DFT results

| compound | symmetry | system | theory | remark | result | experiment |
|---|---|---|---|---|---|---|
| monoclinic As₆Ca₃Sc₂Zr | C2/m | - | r2SCAN meta-GGA | - | convex hull distance ΔE_hull 69 meV per atom; cohesive energy of the solid 4.46 eV per atom; electronic density of states at the Fermi level N(EF) 0.36 per eV per atom; Sommerfeld constant without mass enhancement 10.2 mJ/(mol K²); crystal density 4.46 g/cm3 | - |
| orthorhombic CuCl₂ (cupric chloride) | Pnnm | - | harmonic phonons (r²SCAN+rVV10, with PBEsol+U's Born charges) | - | constant-volume heat capacity at 298 K (r2SCAN, harmonic approximation) 69.6 J/(mol K) | CuCl2 (α): heat capacity 71.9 J/(mol K) (298 K) |
| monoclinic BaCa₄Se₅ | C2/m | - | r²SCAN+rVV10 | - | phonon entropy Sph(50 K) 39 J/(mol K); phonon entropy Sph(100 K) 132 J/(mol K); phonon entropy Sph(200 K) 275 J/(mol K); phonon entropy Sph(298 K) 369 J/(mol K); phonon entropy Sph(600 K) 539 J/(mol K); phonon entropy Sph(1000 K) 666 J/(mol K) | - |
| tetragonal Ag₂BaSi₂ | P4/nmm | - | r2SCAN meta-GGA | - | convex hull distance ΔE_hull 154 meV per atom; cohesive energy of the solid 3.58 eV per atom; electronic density of states at the Fermi level N(EF) 0.43 per eV per atom; Sommerfeld constant without mass enhancement 5.05 mJ/(mol K²); crystal density 6.19 g/cm3 | - |
| cubic CoNiV₆ | Pm3̄ | double counting: fixed, bands: r2scan, kelvin: 600 | r²SCAN+DMFT at 600 K with a fixed double counting | - | relative DMFT spectral weight of the magnetic ions at the poorer gap edge (taken as 0 for no gap or a gap set by a wide band) 0.00 %; electronic heat capacity coefficient by DMFT 20.0 mJ/(mol K²) | - |
| Fe2RhPd2Pt | Pmc21 | - | r2SCAN meta-GGA | - | convex hull distance ΔE_hull 15 meV per atom; cohesive energy of the solid 4.98 eV per atom; electronic density of states at the Fermi level N(EF) 0.48 per eV per atom; Sommerfeld constant without mass enhancement 6.78 mJ/(mol K²); crystal density 12.15 g/cm3; DFT+SOC formation energy -0.202 eV per atom | - |
| BaSrBi2O6 | P21 | - | r2SCAN meta-GGA | - | CV,m at 50 K 61 J/(mol K); CV,m at 100 K 124 J/(mol K); CV,m at 200 K 191 J/(mol K); CV,m at 298 K 218 J/(mol K); CV,m at 600 K 240 J/(mol K); CV,m at 1000 K 246 J/(mol K) | - |
| tetragonal Co₂Ge₂LaMg | P4mm | - | r2SCAN meta-GGA | - | convex hull distance ΔE_hull 100 meV per atom; cohesive energy of the solid 4.20 eV per atom; electronic density of states at the Fermi level N(EF) 0.52 per eV per atom; Sommerfeld constant without mass enhancement 7.38 mJ/(mol K²); crystal density 6.36 g/cm3 | - |
| amorphous Sn51In23Hf17Zn9 oxide | - | - | r²SCAN+rVV10 | a learned potential made the glass | vibrational entropy at 300 K 2.49 k_B per atom; ZPVE 66.0 meV per atom | - |
| NaSi6N4 | Cc | - | a learned potential, harmonic, at constant volume, without any electrons' part, on a structure that the potential relaxed and DFT didn't | - | harmonic phonon heat capacity at 298 K calculated with a machine-learned potential 177 J/(mol K) | - |
| Pd2CuAu4 | C2/m | - | r2SCAN meta-GGA | - | convex hull distance ΔE_hull 12 meV per atom; cohesive energy of the solid 3.79 eV per atom; electronic density of states at the Fermi level N(EF) 0.27 per eV per atom; Sommerfeld constant without mass enhancement 4.55 mJ/(mol K²); crystal density 15.84 g/cm3; DFT+SOC formation energy -0.111 eV per atom | - |
| orthorhombic AgO₈ScTe₂ | Cmmm | - | r2SCAN meta-GGA | - | phonon entropy Sph(50 K) 19 J/(mol K); phonon entropy Sph(100 K) 65 J/(mol K); phonon entropy Sph(200 K) 162 J/(mol K); phonon entropy Sph(298 K) 245 J/(mol K); phonon entropy Sph(600 K) 426 J/(mol K); phonon entropy Sph(1000 K) 572 J/(mol K) | - |
| orthorhombic AlNbTa₆ | Cmmm | - | r2SCAN meta-GGA | - | convex hull distance ΔE_hull 61 meV per atom; cohesive energy of the solid 7.29 eV per atom; electronic density of states at the Fermi level N(EF) 1.02 per eV per atom; Sommerfeld constant without mass enhancement 19.20 mJ/(mol K²); crystal density 14.15 g/cm3; DFT+SOC formation energy -0.072 eV per atom | - |
| orthorhombic Al₄NiRhY₂ | Amm2 | - | r2SCAN meta-GGA | - | convex hull distance ΔE_hull 7 meV per atom; cohesive energy of the solid 4.87 eV per atom; electronic density of states at the Fermi level N(EF) 0.57 per eV per atom; Sommerfeld constant without mass enhancement 10.64 mJ/(mol K²); crystal density 5.07 g/cm3 | - |
| rhombohedral KTe₂Zr | R3m | - | r²SCAN+rVV10 | - | convex hull distance ΔE_hull 22 meV per atom; cohesive energy of the solid 4.14 eV per atom; electronic density of states at the Fermi level N(EF) 0.57 per eV per atom; Sommerfeld constant without mass enhancement 5.32 mJ/(mol K²); crystal density 5.16 g/cm3; DFT+SOC formation energy -1.150 eV per atom | - |
| orthorhombic SSe₂Sr₃ | Immm | - | r2SCAN meta-GGA | - | softest optical mode frequency at q = 0 (negative if unstable) 91.22 cm^-1; mean coefficient of linear thermal expansion at T = 300 K 13.40 10⁻⁶/K; thermodynamic Grüneisen parameter γth at 300 K 1.415; heat capacity Cp at 300 K 146.82 J/(mol K); standard entropy at 298.15 K 230.82 J/(mol K) | - |
| hexagonal Co₃Ti | P6₃/mmc | (0001) face, 6.2 Å film | PBEsol+DMFT | - | Sommerfeld parameter γ 39.564 mJ/(mol K²) | - |
| tetragonal CoPtRh₆ | P4/mmm | - | r2SCAN meta-GGA | - | convex hull distance ΔE_hull 34 meV per atom; cohesive energy of the solid 5.38 eV per atom; electronic density of states at the Fermi level N(EF) 1.06 per eV per atom; Sommerfeld constant without mass enhancement 20.00 mJ/(mol K²); crystal density 13.21 g/cm3; DFT+SOC formation energy -0.004 eV per atom | - |
| tetragonal Pt₃Ti₅ | P4̄m2 | - | PBEsol+DMFT | - | Sommerfeld parameter γ 16.368 mJ/(mol K²) | - |
| 2H-CuGaO2 | P63/mmc | - | r2SCAN meta-GGA | - | CV,m at 50 K 14.0 J/(mol K); CV,m at 100 K 32.8 J/(mol K); CV,m at 200 K 60.8 J/(mol K); CV,m at 298 K 76.8 J/(mol K); CV,m at 600 K 92.8 J/(mol K); CV,m at 1000 K 97.2 J/(mol K) | - |
| Ni3Pd3InSn | Pm | -1% biaxial strain in the (010) plane | PBEsol+DMFT | - | Sommerfeld parameter γ 14.968 mJ/(mol K²) | - |
| orthorhombic Ag₅In₂Sr | Immm | - | r2SCAN meta-GGA | - | convex hull distance ΔE_hull 82 meV per atom; cohesive energy of the solid 2.77 eV per atom; electronic density of states at the Fermi level N(EF) 0.37 per eV per atom; Sommerfeld constant without mass enhancement 6.88 mJ/(mol K²); crystal density 7.78 g/cm3 | - |
| rhombohedral InO₆Y₃ | R3̄ | - | r²SCAN, harmonic, at constant volume | - | constant-volume heat capacity at 298 K (r2SCAN, harmonic approximation) 201 J/(mol K) | - |
| orthorhombic MgO₄Ru | Pnc2 | - | r2SCAN meta-GGA | - | phonon entropy Sph(50 K) 3.6 J/(mol K); phonon entropy Sph(100 K) 17.4 J/(mol K); phonon entropy Sph(200 K) 58.8 J/(mol K); phonon entropy Sph(298 K) 98.4 J/(mol K); phonon entropy Sph(600 K) 187.2 J/(mol K); phonon entropy Sph(1000 K) 259.8 J/(mol K) | - |
| orthorhombic Cu₁₄PtZn | Amm2 | - | r2SCAN meta-GGA | - | convex hull distance ΔE_hull 22 meV per atom; cohesive energy of the solid 3.92 eV per atom; electronic density of states at the Fermi level N(EF) 0.26 per eV per atom; Sommerfeld constant without mass enhancement 9.6 mJ/(mol K²); crystal density 10.06 g/cm3; DFT+SOC formation energy -0.059 eV per atom | - |
| orthorhombic Al₄CaGa₂ | Cmmm | - | r2SCAN meta-GGA | - | convex hull distance ΔE_hull 61 meV per atom; cohesive energy of the solid 3.39 eV per atom; electronic density of states at the Fermi level N(EF) 0.39 per eV per atom; Sommerfeld constant without mass enhancement 6.37 mJ/(mol K²); crystal density 3.64 g/cm3 | - |
| RhCo3Ni2Ga6 | I4/mmm | +3% biaxial strain in the (110) plane, other dimensions held | PBEsol+DMFT | - | Sommerfeld parameter γ 35.06 mJ/(mol K²) | - |
| Zn2ZrTiTe6 | Pm | - | PET-MAD, harmonic, on a structure that the potential relaxed and DFT didn't | - | upper edge divided by lower edge of the lowest-frequency gap in the phonon spectrum computed with a machine-learning force field (1 without a gap) 1; zero-point vibrational energy (ZPVE) from a machine-learning interatomic potential 22.4 meV per atom; vibrational entropy at 298 K by a learned potential 418 J/(mol K) | - |
| monoclinic CuPuSSe₂Tl | P2₁/m | - | r²SCAN+rVV10 | - | convex hull distance ΔE_hull 40 meV per atom; cohesive energy of the solid 4.16 eV per atom; electronic density of states at the Fermi level N(EF) 0.34 per eV per atom; Sommerfeld constant without mass enhancement 4.86 mJ/(mol K²); crystal density 7.47 g/cm3; DFT+SOC formation energy -1.015 eV per atom | - |
| cubic Cd₈SeTe₇ | F4̄3m | - | r²SCAN+rVV10 | - | CV,m at 50 K 208 J/(mol K); CV,m at 100 K 323 J/(mol K); CV,m at 200 K 378 J/(mol K); CV,m at 298 K 389 J/(mol K); CV,m at 600 K 397 J/(mol K); CV,m at 1000 K 398 J/(mol K) | - |
| monoclinic C₃Ge₃Nb₂V₄ | C2/c | - | r2SCAN meta-GGA | - | convex hull distance ΔE_hull 17 meV per atom; cohesive energy of the solid 6.05 eV per atom; electronic density of states at the Fermi level N(EF) 0.51 per eV per atom; Sommerfeld constant without mass enhancement 14.5 mJ/(mol K²); crystal density 7.07 g/cm3 | - |
| cubic P₂SeSr₄ | Fd3̄m | - | r²SCAN+rVV10 | - | phonon entropy Sph(50 K) 39.9 J/(mol K); phonon entropy Sph(100 K) 106.4 J/(mol K); phonon entropy Sph(200 K) 205.8 J/(mol K); phonon entropy Sph(298 K) 270.9 J/(mol K); phonon entropy Sph(600 K) 389.9 J/(mol K); phonon entropy Sph(1000 K) 478.8 J/(mol K) | - |